Computed values

AgBF4 (Pnma), (100) surface, ending in F over Ag, from the bulk band edges by r2SCAN => surface ionization potential (IP) 7.17 eV
double perovskite Sr2NdSbO6, (10-1) surface plane, top layer O, then O and O, from the bulk band edges by r2SCAN (remark: 4f levels left out) => surface ionization potential (IP) 5.90 eV
As1 Sb1 Se3 (P2_1/m, #11), (113) surface plane, top layer Se, then SbAsSe, Se and Se, from the bulk band edges by r²SCAN+rVV10 => surface ionization potential (IP) 5.21 eV
H-type La2Si2O7 (P-1), (010) surface, ending in O over SiO, from the bulk band edges by HSE06 => surface ionization potential (IP) 7.95 eV
B13 C2 Li1 (Imma, #74), (010) surface plane, top layer half a layer of LiB, then B, from the bulk band edges by r2SCAN => surface ionization potential (IP) 5.14 eV
K2CdSbH (P21/m), (010) surface, 7.2 Å film by HSEsol => surface ionization potential (IP) 3.68 eV
NaScGe2O6 pyroxene, (001) surface plane, 5.3-Å-thick slab by r²SCAN+D3(BJ)-ATM => surface ionization potential (IP) 6.37 eV
Bi1 Sb1 Se1 Te2 (R3m, #160), two-dimensional (2D) nanosheet, 2-layer-thick film by HSE06 (remark: doubtful) => surface ionization potential (IP) 5.37 eV
Cs1 H3 O6 P2 (P-1, #2), (110) surface plane, top layer P, then CsO, from the bulk band edges by HSE06 => surface ionization potential (IP) 6.92 eV
orthorhombic DyFeO3, (001) surface plane, top layer O, then 2 O and Dy, from the bulk band edges by r²SCAN+U (remark: 4f levels left out) => surface ionization potential (IP) 5.46 eV
CoRuF6 (R-3), (01-12) surface, ending in half a plane of F over 2 F, CoRu, 2 F, 2 F and 2 F, from the bulk band edges by HSE06 => surface ionization potential (IP) 8.67 eV
As1 P3 Si2 Zn2 (C2, #5), (11-1) surface plane, top layer ZnSiAsP, then SiP, from the bulk band edges by r2SCAN => surface ionization potential (IP) 5.51 eV
KTlSe2 (I4/mcm), (100) surface, 12.0 Å film by PBEsol => surface ionization potential (IP) 5.63 eV
monoclinic Sr2SiO4, (001) surface plane, top layer Sr, then O, from the bulk band edges by HSE06 => surface ionization potential (IP) 5.20 eV
Hf1 Mg1 O3 (R-3, #148), (01-12) surface plane, top layer 2 O, then MgHf, from the bulk band edges by r2SCAN => surface ionization potential (IP) 6.44 eV
Be1 Se2 Zn1 (Pmn2_1, #31), (010) surface plane, 7.6-Å-thick slab by LDA => surface ionization potential (IP) 5.88 eV
Ba2 Mn1 O3 (C2/c, #15), (010) surface plane, top layer 2 Ba, then 2 O, from the bulk band edges by HSE06 => surface ionization potential (IP) 2.61 eV
La2 O5 Re1 (I4/m, #87), (121) surface plane by r²SCAN+rVV10 => surface ionization potential (IP) 4.79 eV
As1 La2 Ni2 P1 (P-6m2, #187), (11-20) surface plane, 6.1-Å-thick slab by r2SCAN => surface ionization potential (IP) 3.36 eV
Tl3VSe4 (I-43m), (110) surface, ending in half a plane of Tl over Se, from the bulk band edges by r²SCAN+rVV10 => surface ionization potential (IP) 5.38 eV
Ba4 O8 Sb1 Y1 (Cmmm, #65), (111) surface plane, top layer O, then 2 Ba, from the bulk band edges by r2SCAN => surface ionization potential (IP) 3.83 eV
Eu1 K1 O3 Pd1 (C2/m, #12), (001) surface plane, top layer K, then O, from the bulk band edges by HSE06 => surface ionization potential (IP) 3.11 eV
CaScO(BO3) (Pnma), (010) surface, ending in half a plane of CaScO(BO3) over CaScO(BO3), from the bulk band edges by HSE06 => surface ionization potential (IP) 6.18 eV
B2 Fe1 In1 O6 (R-3, #148), (2-1-16) surface plane, top layer O, then B, O, O, O, FeIn and O, from the bulk band edges by HSE06 => surface ionization potential (IP) 7.83 eV
Ba3 O9 Ti1 Zr2 (P-3m1, #164), (10-12) surface plane, top layer half a layer of O, then Ba3Zr2TiO3, from the bulk band edges by HSE06 => surface ionization potential (IP) 6.95 eV
Bi2 Ca1 Zn2 (P-3m1, #164), (11-20) surface plane, 9.1-Å-thick slab by PBEsol => surface ionization potential (IP) 3.79 eV
Ca1 Cd2 P2 (P-3m1, #164), (0001) surface plane, top layer Cd, then P, from the bulk band edges by r2SCAN => surface ionization potential (IP) 4.13 eV
Ba2 Cr2 Cs1 F11 (I4/mmm, #139), (103) surface plane, top layer half a layer of F, then 2 F, from the bulk band edges by r²SCAN+U => surface ionization potential (IP) 6.48 eV
CeHf3O8 (P-1), (102) surface, ending in CeHfO6 over 2 Hf, from the bulk band edges by HSE06 => surface ionization potential (IP) 6.82 eV
MgBeSi2As4 (I-4), (100) surface by r2SCAN => surface ionization potential (IP) 4.90 eV
CaMnO3 (Cmcm), (130) surface by r2SCAN => surface ionization potential (IP) 4.40 eV
InSiTe3, sheet, +1.5% biaxial strain in its plane by r2SCAN => ionization potential (IP) 5.61 eV